DFT results

When Nb3Ir (Pm-3n) is calculated with r²SCAN, the theoretical density is 11.45 g/cm^3, the average nearest-neighbor distance is 2.651 angstrom, the a is 5.150 angstrom and the average distance between Ir and its 12 nearest neighbours is 2.879 angstrom. In experiments on it, the density is 11.52 g/cm³ and a = 5.133 Å (A15). We ran r²SCAN on Cu1 Si1 Ti1 (P6₃/mmc, no. 194) and found that its theoretical density is 5.697 g/cm^3, its average nearest-neighbor distance is 2.453 angstrom, its a is 4.002 angstrom, its c-axis lattice parameter is 5.861 angstrom and its average distance from the Ti site to its 12 nearest neighbors is 2.736 angstrom. We ran r²SCAN on Co7 Fe3 (R-3m, no. 166) and found that its theoretical density is 8.57 g/cm^3, its decomposition energy (negative if stable) is 26 meV/atom, its cohesive energy is 4.82 eV/atom and its total density of states (TDOS) at E_F is 0.86 per eV per atom. When As2 Ba1 P1 (C2/m, no. 12) is calculated with r²SCAN, the theoretical density is 4.85 g/cm^3, the decomposition energy (negative if stable) is 10 meV/atom and the cohesive energy is 3.58 eV/atom. When melt-quenched amorphous Ti-Al-Hf-Sr-O (cation ratio Ti:Al:Hf:Sr = 30:29:25:16) is calculated with r2SCAN+rVV10 (remark: a learned potential made the glass), the density (d) is 5.206 g/cm^3, the Young's modulus is 99.599 GPa, the average cation coordination number is 5.661, the bond length averaged over all bonds is 2.085 angstrom and the E_form is -3.411 eV/atom. When Ba2 Cu1 In1 S4 (P2₁/m, no. 11) is calculated with r²SCAN, the theoretical density is 4.44 g/cm^3, the decomposition energy (negative if stable) is 56 meV/atom and the cohesive energy is 4.27 eV/atom. We ran r2SCAN+rVV10 on melt-quenched amorphous Zr-La-O (cation ratio Zr:La = 78:22) (remark: a learned potential made the glass) and found that its mass per unit volume is 5.75 g/cm^3. We ran r2SCAN+rVV10 on Al1 O5 W1 (P2₁/c, no. 14) and found that its theoretical density is 6.09 g/cm^3, its decomposition energy (negative if stable) is 78 meV/atom, its cohesive energy is 6.23 eV/atom and its total density of states (TDOS) at E_F is 0.07 per eV per atom. When C1 Y5 (P-3m1, no. 164) is calculated with r²SCAN, the theoretical density is 4.44 g/cm^3, the decomposition energy (negative if stable) is 3 meV/atom, the cohesive energy is 4.91 eV/atom and the total density of states (TDOS) at E_F is 0.63 per eV per atom. We ran r2SCAN+rVV10 on melt-quenched amorphous Sb-Te-Ge (38 at.% Te and 9 at.% Ge, balance Sb) (remark: a learned potential made the glass) and found that its density (d) is 5.944 g/cm^3, its Young's modulus is 26.091 GPa, its average CN is 2.877, its bond length averaged over all bonds is 2.861 angstrom and its E_form is 0.064 eV/atom. We ran r²SCAN on SrSn2O5 (P212121) and found that its theoretical density is 6.01 g/cm^3 and its cohesive energy is 5.01 eV/atom. We ran GGA-PBEsol on As1 Pb1 Pd5 (P4/mmm, no. 123) and found that its theoretical density is 11.81 g/cm^3, its decomposition energy (negative if stable) is -13 meV/atom and its total density of states (TDOS) at E_F is 0.40 per eV per atom. When amorphous Al52Hf48 oxynitride with 11% N is calculated with r2SCAN+rVV10 (remark: a learned potential made the glass), the density (d) is 6.625 g/cm^3, the Young's modulus is 151.625 GPa, the average cation coordination number is 5.247, the bond length averaged over all bonds is 1.983 angstrom and the E_form is -3.226 eV/atom. We ran r²SCAN on Be6 O31 Pb2 Sr7 Ti8 (C2, no. 5) and found that its theoretical density is 5.39 g/cm^3, its decomposition energy (negative if stable) is 38 meV/atom and its cohesive energy is 6.23 eV/atom. When melt-quenched amorphous Ge-Se-Te-Sb (29 at.% Se, 23 at.% Te and 19 at.% Sb, balance Ge) is calculated with r2SCAN+rVV10 (remark: a learned potential made the glass), the density (d) is 5.277 g/cm^3, the Young's modulus is 24.756 GPa, the average CN is 2.830, the bond length averaged over all bonds is 2.640 angstrom and the E_form is -0.054 eV/atom. When Fe2 Hf2 Zn1 (Immm, no. 71) is calculated with r²SCAN, the theoretical density is 11.55 g/cm^3, the average nearest-neighbor distance is 2.386 angstrom, the a is 4.050 angstrom, the unit cell dimension b is 5.104 angstrom, the c-axis lattice parameter is 7.426 angstrom and the average distance from the Fe site to its 10 nearest neighbors is 2.647 angstrom. We ran r²SCAN on Co3 Hf2 Ir1 (R-3m, no. 166) and found that its theoretical density is 13.77 g/cm^3, its average nearest-neighbor distance is 2.575 angstrom and its average distance from the Hf site to its 16 nearest neighbors is 2.967 angstrom. When ScB (P-6m2) is calculated with r²SCAN, the theoretical density is 3.40 g/cm^3, the decomposition energy (negative if stable) is 11 meV/atom, the cohesive energy is 5.78 eV/atom and the total density of states (TDOS) at E_F is 0.38 per eV per atom. We ran r²SCAN on half-Heusler ZrIrAs and found that its theoretical density is 10.37 g/cm^3, its decomposition energy (negative if stable) is -44 meV/atom and its cohesive energy is 6.29 eV/atom. We ran GGA-PBEsol on Pt3 W1 (P4/mmm, no. 123) and found that its theoretical density is 21.20 g/cm^3, its average nearest-neighbor distance is 2.733 angstrom, its a is 2.748 angstrom, its c-axis lattice parameter is 7.979 angstrom and its average distance from the W site to its 12 nearest neighbors is 2.735 angstrom. We ran r²SCAN on ordered Ca₂Ge₀.₅Si₀.₅ (Pmc2₁, no. 26) and found that its theoretical density is 2.61 g/cm^3, its decomposition energy (negative if stable) is 0 meV/atom and its cohesive energy is 3.45 eV/atom. When Fe2 Pt1 (P2/m, no. 10) is calculated with r²SCAN, the theoretical density is 12.66 g/cm^3, the decomposition energy (negative if stable) is 53 meV/atom, the cohesive energy is 5.19 eV/atom and the total density of states (TDOS) at E_F is 0.59 per eV per atom. We ran GGA-PBEsol on Ta3 Zr1 (Fm-3m, no. 225) and found that its theoretical density is 14.20 g/cm^3, its average nearest-neighbor distance is 2.888 angstrom, its a is 6.669 angstrom and its average distance from the Zr site to its 8 nearest neighbors is 2.888 angstrom. When Ge1 Nb1 Y1 (P4/nmm, no. 129) is calculated with r²SCAN, the theoretical density is 6.63 g/cm^3, the decomposition energy (negative if stable) is -35 meV/atom and the total density of states (TDOS) at E_F is 0.32 per eV per atom. When H5 In1 O7 P2 (P6₃mc, no. 186) is calculated with r2SCAN+rVV10, the theoretical density is 3.02 g/cm^3. We ran r2SCAN+rVV10 on melt-quenched amorphous Hf-Ti-Zr-Sc-O (cation ratio Hf:Ti:Zr:Sc = 49:23:16:12) (remark: a learned potential made the glass) and found that its mass per unit volume is 6.99 g/cm^3. When Mg2 O4 S2 (P-1, no. 2) is calculated with r2SCAN+rVV10, the theoretical density is 2.75 g/cm^3, the decomposition energy (negative if stable) is 81 meV/atom and the cohesive energy is 4.66 eV/atom. When Ho1 Nd3 O6 (R-3, no. 148) is calculated with r²SCAN, the theoretical density is 6.95 g/cm^3 and the decomposition energy (negative if stable) is -3 meV/atom. We ran r2SCAN+D4 on GeS₂ (germanium disulphide) (P-3c1, no. 165) and found that its theoretical density is 3.63 g/cm^3 and its decomposition energy (negative if stable) is 133 meV/atom. When GeS2 (orthorhombic, Fdd2) is measured, the density is 2.94 g/cm³ (single crystal). When Zr6AlGe (Cm) is calculated with r²SCAN, the theoretical density is 6.36 g/cm^3, the decomposition energy (negative if stable) is 36 meV/atom and the total density of states (TDOS) at E_F is 0.60 per eV per atom. We ran r2SCAN+rVV10 on melt-quenched amorphous (Ge₀.₇Zr₀.₃)O₂ (remark: a learned potential made the glass) and found that its density (d) is 4.398 g/cm^3, its Young's modulus is 74.712 GPa, its average cation coordination number is 4.845, its bond length averaged over all bonds is 1.908 angstrom and its E_form is -2.276 eV/atom. We ran r²SCAN on Sc5GaN6 (P4/mmm) and found that its theoretical density is 4.682 g/cm^3, its average nearest-neighbor distance is 2.192 angstrom, its a is 3.170 angstrom, its c-axis lattice parameter is 13.36 angstrom and its average distance from the Ga site to its 6 nearest neighbors is 2.210 angstrom.